DFT results

Compound	Symmetry	System	Functional	Result
NdPt₂ (100) with an Y₃Ge₅ (011) overlayer	-	-	r2SCAN+rVV10	work of separation 3.03 J/m²; shortest distance across 2.58 Å; contact potential 1.53 eV
FeRhF₆	R-3, #148	-	r2SCAN+U	bulk modulus 43 GPa
Sr₃Ga₄O₉	P-1, #2	-	r²SCAN	electronic permittivity 3.13; ionic permittivity 6.20; refractive index 1.77; birefringence 0.019; reflectance below the gap 0.077; electronic polarisability 24.0 Å³ per formula unit
TlSrTaS₄	P2₁/m, #11	-	r2SCAN+rVV10	volume 28.1 Å³/atom
Pb₃CrO₆	Cmc2₁, #36	-	HSE	computed least direct gap 2.40 eV
Pt2Mo-type MoNi2	Immm	-	r²SCAN	interband ε2 (3 eV) 27; interband ε2 (5 eV) 8.9
Mn₃PaO₆	P1, #1	-	r2SCAN+U	mean electron mass 4.80 m_e
CO2	P42/mnm	at 6 GPa	TPSSh	computed smallest direct gap 8.640 eV
WC (10-10) with a PaIr₃ (100) overlayer	-	-	r2SCAN+rVV10	work of separation 5.89 J/m²; shortest distance across 2.14 Å; contact potential -0.324 eV
Ti3Ir2Zn	P4/mmm	-	r²SCAN	unscreened plasma energy of free electrons 4.69 eV; least unscreened plasma energy over polarisations 3.09 eV; lowest plasmon 13.76 eV; sunlight absorbed by an opaque piece 42 %; daylight through a 10 nm film 27 %; width of hyperbolic range 0.00 eV
sinoite (Si₂N₂O)	-	aluminum–fluorine defect pair (AlSi–FO)	HSE	binding energy (positive if they attract) (Fermi level at the valence band's top) 0.74 eV; binding energy (positive if they attract) (Fermi level at mid-gap) 1.57 eV; binding energy (positive if they attract) (Fermi level at the conduction band's bottom) -0.43 eV
RaMn₂Sb₂	I4/mmm, #139	-	HSE	computed least direct gap 1.27 eV